First-principles data

Calculations on AgAlSiTe4 [I-4] with r2SCAN+rVV10 yield an average on-site force constant of Ag of 52 N/m, an average on-site force constant of Al of 130 N/m, an average on-site force constant of Si of 182 N/m and an average on-site force constant of Te of 115 N/m. With HSE06 with spin–orbit coupling, we obtain for the junction between InxGa1−xN (x = 0.25) and InxAl1−xN (x = 0.25) grown on In0.3125Ga0.6875N(0001) a calculated E_g(first layer) of 2.229 eV and a calculated E_g(second layer) of 3.371 eV. With r2SCAN+rVV10, we obtain for GeBr4 [P-43m] a bulk modulus B of 5 GPa. Calculations on YCuSe2 [P3m1] with r2SCAN yield a cell volume per atom of 23.1 Å³ per atom.